| Formula | Space group | Functional | Resistivity × MFP, worst axis [×10⁻¹⁶ Ω m²] |
|---|---|---|---|
| Pt3Rh2Ta3 | Immm, orthorhombic | r2SCAN meta-GGA | 22.7 |